Simulation summary

* Sc4PdZnGa2 [R-3m]: DFT-r2SCAN volume 18.4 Å³ per atom
* Cu₃AsSe₂S₂ [No. 5], electrons as charge carriers: r2SCAN + spin-orbit coupling (remark: The undoped crystal's own electrons and holes change the coefficient by 10 μV/K or more up to 10²⁰ per cm³ at 300 K, up to 10²¹ at 600 K and up to 10²¹ at 900 K, and the second set's often at heavier doping and lower temperature too. Those values, of which some even have their sign reversed, hang on the overlap, and on giving electrons and holes the same relaxation time. r2SCAN can close a real gap. HSE06 gives these bands a gap of 0.21 eV) Seebeck coefficient at 900 K (doping 1e+18 per cm³) 49 μV/K, Seebeck coefficient at 900 K (doping 1e+19 per cm³) 49 μV/K, Seebeck coefficient at 900 K (doping 1e+20 per cm³) 43 μV/K, Seebeck coefficient at 900 K (doping 1e+21 per cm³) -24 μV/K
* CaNiPaS4 [P21/m]: DFT-r2SCAN field gradient Vzz (Ca) -1.33 ×10²¹ V/m², field gradient's asymmetry (Ca) 0.37, quadrupole coupling size (Ca) 1.31 MHz, highest NQR line (Ca) 0.277 MHz, field gradient Vzz (Ni) -6.47 ×10²¹ V/m², field gradient's asymmetry (Ni) 0.47
* ZnCrP₂O₇ [No. 1]: DFT-r2SCAN volume 11.1 Å³ per atom
* Sc₃Cu₄Ge₂Si₂ [No. 71]: DFT-r2SCAN highest phonon energy 49 meV
* CuMgF₅ [No. 71]: DFT-r2SCAN nearest neighbours (Cu–F) 1.82 Å, nearest neighbours (Mg–F) 1.89 Å
* La₃Ag₄Au₂ [No. 12]: DFT-r2SCAN mean Bader basin volume (La) 22.9 Å³, mean Bader basin volume (Ag) 23.9 Å³, mean Bader basin volume (Au) 28.1 Å³
* ordered In₀.₅Ga₀.₅As(100) [No. 115], slab thickness = 18.7 Å: DFT-HSE06 surface energy 0.57 J/m²
* RbMg₄P₃(101̄4) [No. 166]: r2SCAN+rVV10 surface energy 0.61 J/m²
* Au5In [P-6m2]: DFT-HSE06 formation energy 0.01 eV per atom
* RbPaV₂O₇ [No. 123]: DFT-r2SCAN sizes of spin moments (with spin-orbit coupling, V) 0.62 μB
* Ti₂Sn(112̄0) [No. 194], Ti₂Sn-terminated, with Ti₂Sn beneath: DFT-r2SCAN work function 4.29 eV
* La₄BiPS₂ [No. 10]: r2SCAN+rVV10 reflectance (450 nm) 30 %, reflectance (550 nm) 28 %, reflectance (633 nm) 24 %, reflectance (650 nm) 23 %
* CuO [No. 131]: DFT-r2SCAN mean on site force constant (Cu) 229 N/m, mean on site force constant (O) 206 N/m
* Ta₃Cu [No. 65], under 8 GPa pressure: DFT-PBEsol volume 15.6 Å³ per atom
* Ac2GeBr2 [P-3m1]: r2SCAN+rVV10 calculated band gap 0.70 eV